Computed values

monoclinic Ca3P14 (P21/c, monoclinic)
functional: DFT-r2SCAN
atomic volume: 22.8 A^3/atom

rhombohedral Zn3CdO4 (R-3m, rhombohedral)
functional: PET-OMat-S (machine-learned potential)
atomic volume: 11.0 A^3/atom